Simulation summary

With GGA-PBEsol, we obtain for monoclinic Mg3Hg2Se3Te2 (Cm) a unit-cell volume of 591.8 Å³ and a number of formula units Z of 2.